Computed values

DFT-r2SCAN predicts that KPdZrF7 in Pnna has a distance to the next valence band of its spin of 0.00 eV.
r2SCAN+U gives monoclinic chromium titanium oxide (Cr2TiO5) in C2/c, No. 15 a distance to the next valence band of its spin of 0.00 eV.
DFT-r2SCAN gives monoclinic cesium cobalt rhodium sulfide (CsCoRhS3) in P21/m, No. 11 a distance to the next valence band of its spin of 0.00 eV.
r2SCAN+rVV10 gives orthorhombic strontium neptunium selenide (Sr2NpSe4) in Pbam, No. 55 a distance to the next valence band of its spin of 0.08 eV.
r2SCAN+rVV10 gives tetragonal CuI2O2Sr2 in I4/mmm, No. 139 a distance to the next valence band of its spin of 0.28 eV.
r2SCAN+rVV10 predicts that monoclinic cesium yttrium protactinium selenide (Cs2Y2PaSe6) in C2/m, No. 12 has a distance to the next valence band of its spin of 1.83 eV and a distance to the valence top of the other spin of 1.74 eV.
DFT-r2SCAN predicts that tetragonal Ca2CuO2Cl2 (calcium copper oxychloride) in I4/mmm, No. 139 has a distance to the next valence band of its spin of 0.82 eV.
DFT-r2SCAN predicts that KOsTeO6 in P312 has a distance to the next valence band of its spin of 0.11 eV.
r2SCAN+rVV10 predicts that La7MnCl12 in R-3 has a distance to the next valence band of its spin of 0.14 eV.
r2SCAN+U gives trigonal barium manganese titanium oxide (Ba3MnTi2O8) in P-3m1, No. 164 a distance to the next valence band of its spin of 0.00 eV and a distance to the valence top of the other spin of 1.32 eV.
r2SCAN+U+rVV10 predicts that rhombohedral calcium vanadium iodide (Ca3VI8) in R-3m, No. 166 has a distance to the next valence band of its spin of 0.00 eV.
r2SCAN+U gives triclinic magnesium nickel tungsten oxide (MgNiW2O8) in P1, No. 1 a distance to the next valence band of its spin of 0.07 eV.
DFT-r2SCAN predicts that orthorhombic rubidium zinc plutonium fluoride (RbZnPuF6) in Imma, No. 74 has a distance to the next valence band of its spin of 0.00 eV and a distance to the valence top of the other spin of 2.92 eV.
DFT-r2SCAN predicts that Ag(AsF6)F in Imma has a distance to the next valence band of its spin of 0.10 eV.
r2SCAN+U predicts that tetragonal lead cobalt vanadium oxide (PbCo2V2O8) in I41cd, No. 110 has a distance to the next valence band of its spin of 0.00 eV.
r2SCAN+rVV10 predicts that orthorhombic MnRb2S4Si in Fddd, No. 70 has a distance to the next valence band of its spin of 0.00 eV.